Calculated properties

Formula & Space group & Functional & Result \\
\hline
Tl$_2$YAcSe$_4$ & P2/m & r2SCAN+rVV10 & electron mass (along a) 0.52 m_e; electron mass (along b) 0.95 m_e; electron mass (normal to the ab plane) 3.9 m_e \\
NaTaO$_2$ & P6$_3$/mmc & r2SCAN & electron mass (in the ab plane) 2.0 m_e; electron mass (along c) 0.80 m_e \\